Crystal, Symmetry, Case, Method, Result
SrZnGaAl₂, I4mm, -, r2SCAN meta-GGA, energy above the ground-state hull 0.0 meV/atom; crystal binding energy relative to isolated atoms 3.07 eV/atom; DOS(E_F) 0.23 per eV per atom; bare Sommerfeld coefficient 2.75 mJ/(mol K²); mass per unit volume 4.49 g/cm³
Pt₈Pd₂ZnHg, I4/mmm, fixed Pt₈Ni₂ZnHg cell, PBEsol+DMFT, Sommerfeld coefficient γ 42.20 mJ/(mol K²)
MnCoAl2, P4/mmm, -, r2SCAN meta-GGA, lattice vibrational entropy at 50 K 2.8 J/(mol K); lattice vibrational entropy at 100 K 17.2 J/(mol K); lattice vibrational entropy at 200 K 56.8 J/(mol K); lattice vibrational entropy at 298 K 89.2 J/(mol K); lattice vibrational entropy at 600 K 153.6 J/(mol K); lattice vibrational entropy at 1000 K 203.6 J/(mol K)
C54 TiGe₂, -, "+1% (001) biaxial strain, out-of-plane dimension fixed", PBEsol+DMFT, Sommerfeld coefficient γ 2.832 mJ/(mol K²)
Hf₂Cu₂Al₃, Cmcm, -, r2SCAN meta-GGA, energy above the ground-state hull 111 meV/atom; crystal binding energy relative to isolated atoms 4.82 eV/atom; DOS(E_F) 0.43 per eV per atom; bare Sommerfeld coefficient 7.00 mJ/(mol K²); mass per unit volume 8.31 g/cm³; energy of formation including the spin-orbit interaction -0.346 eV/atom
NaLi₃Ru₂O₆, C2/m, -, r2SCAN meta-GGA, energy above the ground-state hull 17 meV/atom; crystal binding energy relative to isolated atoms 4.61 eV/atom; DOS(E_F) 0.08 per eV per atom; bare Sommerfeld coefficient 2.3 mJ/(mol K²); mass per unit volume 5.02 g/cm³
Nb₂S₅, C2/m, -, PBEsol+DMFT, Sommerfeld coefficient γ 0.798 mJ/(mol K²)
La₅Rh₄Si₁₀, P4/mbm, -, r2SCAN meta-GGA, energy above the ground-state hull 160 meV/atom; crystal binding energy relative to isolated atoms 5.43 eV/atom; DOS(E_F) 0.48 per eV per atom; bare Sommerfeld coefficient 21.3 mJ/(mol K²); mass per unit volume 6.18 g/cm³
V₂CoPt, P4/mmm, -, r2SCAN meta-GGA, energy above the ground-state hull 78 meV/atom; crystal binding energy relative to isolated atoms 5.28 eV/atom; DOS(E_F) 0.81 per eV per atom; bare Sommerfeld coefficient 7.60 mJ/(mol K²); mass per unit volume 11.35 g/cm³; energy of formation including the spin-orbit interaction -0.336 eV/atom
Ni3Cu, I4/mmm, -, r2SCAN meta-GGA, energy above the ground-state hull 50 meV/atom; crystal binding energy relative to isolated atoms 4.41 eV/atom; DOS(E_F) 0.85 per eV per atom; bare Sommerfeld coefficient 7.96 mJ/(mol K²); mass per unit volume 9.29 g/cm³
BaMgTe₂, Pnma, element: Te, "PBEsol, harmonic, at constant volume", isochoric heat capacity at T = 298 K from harmonic lattice dynamics (DFT-PBEsol) 96.8 J/(mol K)
PdCu6Sn, P-6m2, -, r2SCAN meta-GGA, energy above the ground-state hull 96 meV/atom; crystal binding energy relative to isolated atoms 3.87 eV/atom; DOS(E_F) 0.26 per eV per atom; bare Sommerfeld coefficient 4.96 mJ/(mol K²); mass per unit volume 9.59 g/cm³; energy of formation including the spin-orbit interaction -0.028 eV/atom
Ag₂HgSiSe₂S₂, Fmm2, -, r2SCAN meta-GGA, lattice vibrational entropy at 50 K 77.6 J/(mol K); lattice vibrational entropy at 100 K 150.4 J/(mol K); lattice vibrational entropy at 200 K 255.2 J/(mol K); lattice vibrational entropy at 298 K 326.4 J/(mol K); lattice vibrational entropy at 600 K 460.0 J/(mol K); lattice vibrational entropy at 1000 K 560.0 J/(mol K)
Ag₂Zn₃Ga, P-1, -, r2SCAN meta-GGA, energy above the ground-state hull 43 meV/atom; crystal binding energy relative to isolated atoms 2.16 eV/atom; DOS(E_F) 0.21 per eV per atom; bare Sommerfeld coefficient 2.94 mJ/(mol K²); mass per unit volume 8.60 g/cm³
TaMo, Fd-3m, -, r2SCAN meta-GGA, softest optical mode frequency at q = 0 (negative if unstable) 177.5 1/cm; directionally averaged linear coefficient of thermal expansion (CTE) at 300 K 5.743 ppm/°C; macroscopic Grüneisen parameter at 300 K 1.713; heat capacity C_p at 300 K 48.56 J/(mol K); S at 298.15 K 65.36 J/(mol K)
Rh2Zn5, R-3m, -, r2SCAN meta-GGA, energy above the ground-state hull 49 meV/atom; crystal binding energy relative to isolated atoms 2.97 eV/atom; DOS(E_F) 0.20 per eV per atom; bare Sommerfeld coefficient 3.36 mJ/(mol K²); mass per unit volume 9.23 g/cm³
BaMgPt₂Ga₂, P-3m1, -, r2SCAN meta-GGA, energy above the ground-state hull 0.0 meV/atom; crystal binding energy relative to isolated atoms 4.33 eV/atom; DOS(E_F) 0.44 per eV per atom; bare Sommerfeld coefficient 6.18 mJ/(mol K²); mass per unit volume 8.90 g/cm³; energy of formation including the spin-orbit interaction -0.849 eV/atom
Pd₂Au₅In₄, P2/m, -, r2SCAN meta-GGA, energy above the ground-state hull 59 meV/atom; crystal binding energy relative to isolated atoms 3.44 eV/atom; DOS(E_F) 0.22 per eV per atom; bare Sommerfeld coefficient 5.6 mJ/(mol K²); mass per unit volume 13.35 g/cm³; energy of formation including the spin-orbit interaction -0.264 eV/atom
Dy₃Ni₁₉B₁₀, C2/m, -, r2SCAN meta-GGA, energy above the ground-state hull 7 meV/atom; DOS(E_F) 0.52 per eV per atom; bare Sommerfeld coefficient 38.7 mJ/(mol K²); mass per unit volume 8.79 g/cm³
CoSe, -, "2D form, double layer, interlayer rotation 180°, Se–Se eclipsed across the interface", PBEsol+DMFT, Sommerfeld coefficient γ 6.562 mJ/(mol K²)
Pd₅Pt₆In, Immm, -, r2SCAN meta-GGA, energy above the ground-state hull 15 meV/atom; crystal binding energy relative to isolated atoms 4.92 eV/atom; DOS(E_F) 1.34 per eV per atom; bare Sommerfeld coefficient 38.0 mJ/(mol K²); mass per unit volume 16.32 g/cm³; energy of formation including the spin-orbit interaction -0.171 eV/atom
Cu3NbO4, I-42m, -, r2SCAN meta-GGA, energy above the ground-state hull 206 meV/atom; crystal binding energy relative to isolated atoms 5.03 eV/atom; DOS(E_F) 0.04 per eV per atom; bare Sommerfeld coefficient 0.72 mJ/(mol K²); mass per unit volume 5.84 g/cm³
(0001) CrIr₃ surface, P6₃/mmc, 8.5 Å thick film, PBEsol+DMFT, Sommerfeld coefficient γ 17.340 mJ/(mol K²)
PdNb₂Se₆, C2/m, -, PBEsol+DMFT, Sommerfeld coefficient γ 4.428 mJ/(mol K²)